Calculated properties

crystal; space group; system; functional; result
antifluorite Be₂C; -; -; DFT-r2SCAN; "electron Fröhlich coupling constant 0.500; electron polaron binding energy E_p 60 meV; effective mass of the electron polaron 0.32 m_e; Fröhlich polaron coupling constant for holes 0.622; hole polaron binding energy 74 meV; polaron-renormalised hole mass 0.52 m_e"
Ba2Zr7O16; R-3; Zr vacancy, site 18f at 0.0 0.37 0.88; r2SCAN with HSE06 band edges; "transition level (4+/3+) above E_v 0.01 eV; transition level (4+/3+) below E_c 5.42 eV; triple donor level (3+/2+) above E_v 1.12 eV; triple donor level (3+/2+) below E_c 4.31 eV; transition level (2+/0) above E_v 1.23 eV; transition level (2+/0) below E_c 4.20 eV"